First-principles data

| Formula | Space group | Functional | B$_{0}$ [GPa] |
|---|---|---|---|
| SnSbTe$_{3}$ | #11 | rVV10 | 33 |
| Cu4Au2Al | Cmmm | r²SCAN | 137 |
| Ti$_{3}$Si | #82 | r²SCAN | 130 |
| Ti$_{8}$C$_{5}$ | #166 | r²SCAN | 180 |